Eu₂KF₇ in Cmmm
functional: DFT-r2SCAN
volume of the conventional unit cell: 363.4 Å³
number of formula units Z: 2

SiSn in Fm-3m
functional: GFN1-xTB (tight binding)
volume of the conventional unit cell (8 atoms): 157.0 Å³
volume per atom: 19.62 Å³

Ga₄InAs₂Sb₃ in R3m
functional: DFT-PBEsol
volume of the conventional unit cell (hexagonal axes): 818.3 Å³
number of formula units Z: 3
volume per atom: 27.28 Å³

GdLiSiSe₄ in Pnma
functional: DFT-r2SCAN
volume of the conventional unit cell: 724.4 Å³
number of atoms in the cell: 28

ZnCdS₂ in Pmn2₁
functional: Stillinger-Weber (force field)
volume of the conventional unit cell: 177.6 Å³
number of atoms in the cell: 8
volume per atom: 22.20 Å³

FeSc in Fd-3m
functional: DFT-r2SCAN
volume of the conventional unit cell (96 atoms): 1672 Å³

ZnY₂ in Pnma
functional: DFT-r2SCAN
volume of the conventional unit cell (12 atoms): 310.7 Å³

OsFrF₆ in R-3m
functional: DFT-r2SCAN
volume of the conventional unit cell (hexagonal axes, Z = 3): 471.4 Å³

ZnFeInO4 in P-6m2
functional: r2SCAN+U
volume of the conventional unit cell (14 atoms): 166.2 Å³
volume per atom: 11.87 Å³

BaCu2SiS3Se in P1
functional: PET-MAD-S 1.6 (machine-learned potential)
volume of the conventional unit cell (Z = 1): 184.2 Å³

BiCsSiS₄ in P2₁/c
functional: r2SCAN+rVV10
volume of the conventional unit cell (28 atoms): 780.6 Å³
volume per atom: 27.88 Å³

Mo₁₁Ti in Cmmm
functional: DFT-r2SCAN
volume of the conventional unit cell (24 atoms): 374.8 Å³